Computed values

Q: What does r2SCAN+rVV10 give for Sn2Se3 (R-3m)?
A: The frequency of the lowest Γ-point optical mode (negative values denote imaginary frequencies) is 17.69 cm-1.

Q: What does HSE06 give for cubic ScNbRu4 (F-43m) (at the lattice parameters of ScNbCo4)?
A: The frequency of the lowest Γ-point optical mode (negative values denote imaginary frequencies) is -114.1 cm-1.

Q: What does SevenNet-0 (machine-learned potential) give for orthorhombic CoAgCu2 (Pmm2)?
A: The frequency of the lowest Γ-point optical mode (negative values denote imaginary frequencies) is 51.24 cm-1.

Task: estimate the PBEsol result for Ag2CdGeS2Se2 (Fmm2).
Answer: frequency of the lowest Γ-point optical mode (negative values denote imaginary frequencies) 27.73 cm-1

Q: What does HSE06 give for hexagonal SrLiBi (P-6m2)?
A: The frequency of the lowest Γ-point optical mode (negative values denote imaginary frequencies) is 76.98 cm-1.

Q: What does PBEsol give for trigonal Li3YSc2S3Te3 (P31m) (-1.6% biaxial strain parallel to (10-10))?
A: The frequency of the lowest Γ-point optical mode (negative values denote imaginary frequencies) is 56.13 cm-1.

Q: What does PBEsol give for tetragonal BaHgAsF (P4/nmm)?
A: The frequency of the lowest Γ-point optical mode (negative values denote imaginary frequencies) is 43.16 cm-1.

Task: estimate the PET-OMat-S (machine-learned potential) result for tetragonal potassium zinc chloride (K2ZnCl4) (I4/mmm).
Answer: frequency of the lowest Γ-point optical mode (negative values denote imaginary frequencies) 48.11 cm-1